Computed values

[r2SCAN] SrBiTaO6 (P-31c): ΔE_hull = 80 meV atom⁻¹, cohesive energy Ec = 5.56 eV atom⁻¹, density = 6.92 g/cm^3, formation energy with SOC = -2.278 eV atom⁻¹
[r2SCAN] GdNiO3 (Pnma): ΔE_hull = 0.0 meV atom⁻¹, cohesive energy Ec = 5.90 eV atom⁻¹, density = 8.17 g/cm^3
[r2SCAN+U+rVV10] Ag3VCl7 (Cm): ΔE_hull = 79 meV atom⁻¹, density = 3.85 g/cm^3
[r2SCAN] K4Be3O5 (C2/c): ΔE_hull = 0.0 meV atom⁻¹, cohesive energy Ec = 4.62 eV atom⁻¹, density = 2.49 g/cm^3
[r2SCAN+rVV10] Cs2Rb3KI6 (C2/m): ΔE_hull = 22 meV atom⁻¹, cohesive energy Ec = 2.86 eV atom⁻¹, density = 3.63 g/cm^3, formation energy with SOC = -1.703 eV atom⁻¹
[r2SCAN+rVV10] Tl2YAcS4 (P2/m): ΔE_hull = 50 meV atom⁻¹, cohesive energy Ec = 4.85 eV atom⁻¹, density = 6.25 g/cm^3, formation energy with SOC = -1.663 eV atom⁻¹
[r2SCAN+rVV10] NaTaOCl4 (C2): ΔE_hull = 14 meV atom⁻¹, cohesive energy Ec = 4.60 eV atom⁻¹, density = 3.86 g/cm^3, formation energy with SOC = -2.086 eV atom⁻¹
[r2SCAN] La3Si6N11 (P4bm): ΔE_hull = 0.0 meV atom⁻¹, cohesive energy Ec = 6.15 eV atom⁻¹, density = 4.87 g/cm^3
[r2SCAN+rVV10] Rb3K3Bi2 (P3m1): ΔE_hull = 35 meV atom⁻¹, cohesive energy Ec = 1.77 eV atom⁻¹, density = 3.46 g/cm^3, formation energy with SOC = -0.471 eV atom⁻¹
[r2SCAN] BiCuF5 (C2/c): ΔE_hull = 55 meV atom⁻¹, cohesive energy Ec = 3.73 eV atom⁻¹, density = 5.64 g/cm^3, formation energy with SOC = -2.137 eV atom⁻¹
[r2SCAN+rVV10] RbAtBr4 (C2/c): ΔE_hull = 0.0 meV atom⁻¹, density = 4.69 g/cm^3, formation energy with SOC = -0.852 eV atom⁻¹
[r2SCAN] Li2UO4 (Pnma): ΔE_hull = 0.0 meV atom⁻¹, cohesive energy Ec = 5.77 eV atom⁻¹, density = 6.44 g/cm^3, formation energy with SOC = -2.952 eV atom⁻¹ [experiment: formation enthalpy = -1968.2 kJ/mol (298.15 K)]
[r2SCAN+rVV10] C13H16N2O2 (Cc): ΔE_hull = 169 meV atom⁻¹, cohesive energy Ec = 4.81 eV atom⁻¹, density = 1.35 g/cm^3
[r2SCAN+U] TlMnAlF6 (Imma): ΔE_hull = 0.0 meV atom⁻¹, density = 5.07 g/cm^3, formation energy with SOC = -3.148 eV atom⁻¹
[r2SCAN+rVV10] KLiSnAs2 (C2/m): ΔE_hull = 14 meV atom⁻¹, cohesive energy Ec = 2.95 eV atom⁻¹, density = 3.79 g/cm^3, formation energy with SOC = -0.527 eV atom⁻¹
[r2SCAN] Rb2KAgF6 (I4/m): ΔE_hull = 0.0 meV atom⁻¹, cohesive energy Ec = 3.39 eV atom⁻¹, density = 3.89 g/cm^3